monoclinic KLaSiTe4 [No. 4] / r2SCAN / r2SCAN gap without the coupling: 1.61 eV
orthorhombic FrCs3Br4 [No. 65], -1.5% equibiaxial strain in (010) / r2SCAN+D3(BJ)-ATM / volume: 47.4 Å³/atom
spurrite (Ca5Si2O8(CO3)), native Si interstitial (Si(i)), in the growth environment that most promotes this defect / r2SCAN with HSE06 band edges (remark: further charges may be stable) / formation energy with Fermi level at valence band top (charge +4): -3.98 eV / formation energy with Fermi level at valence band top (charge +1): 3.90 eV / formation energy with Fermi level at valence band top (charge 0): 7.53 eV
tetragonal LaBiV2O8 [No. 119] / r2SCAN / strongest infrared line: 751 cm-1 / strongest infrared line's intensity: 5761 km/mol / total infrared intensity: 14465 km/mol / highest polar longitudinal frequency: 937 cm-1
NbMoRuPt [F-43m] / RPA@PBEsol (remark: doubtful: it includes the strain energy of another functional's geometry) / formation energy: -0.02 eV/atom
double perovskite Sr2GdRuO6, (001) facet, top layer 2 O, then GdRu, from the bulk band edges / HSE06 / surface ionization energy: 5.67 eV
monoclinic Ag8Zn2Ga [No. 12] / r2SCAN / bulk modulus: 102 GPa
monoclinic PbGa2PaBr8 [No. 10] / r2SCAN+rVV10 / energy above hull: 85 meV/atom / cohesive energy: 3.42 eV/atom / density: 4.75 g/cm³ / formation energy with spin-orbit coupling: -1.066 eV/atom